Calculated properties

Sr₃Ge₆O₉N₄ in No. 143 was studied in r2SCAN, where its cell volume (22 atoms) equals 320.3 Å³.
BaMgAu in P-62m was studied in SevenNet-0 (machine-learned potential) (remark: doubtful: it relaxed to a cell whose proportions differ from the given one's by over 8%), where its cell volume V equals 271.2 Å³ and its number of formula units Z equals 3.
Y2Ti2Co15 in R-3m was studied in r2SCAN, where its unit cell volume (hexagonal axes, 57 atoms) equals 742.7 Å³ and its volume per atom equals 13.03 Å³.
In₃AlS₄Se₂ in No. 8 was studied in r2SCAN, where its unit-cell volume (20 atoms) equals 589.6 Å³.